r²SCAN+U run on La3 Mo1 O7 [P2₁2₁2₁, orthorhombic], (010) surface, terminated by 2 O (out of 3 O), with half a plane of La₂Mo₂, O (out of 3 O), O, La₄O₆, O, 3 O and La₂Mo₂ beneath finished: γ_surf = 1.1 J/m2
HSE12s run on Ge2 Ni3 Si1 Ti3 [P-62m, hexagonal], (10-10) surface, 5.3 Å thick (remark: doubtful: it includes the strain energy of another functional's geometry) finished: γ_surf = 2.5 J/m2
r2SCAN meta-GGA run on Al2 Co4 Hf1 Mn1 [P4/mmm, tetragonal], (112) surface finished: γ_surf = 2.3 J/m2
r²SCAN+rVV10 run on I1 S1 V1 [C2/m, monoclinic], (401) surface finished: γ_surf = 0.2 J/m2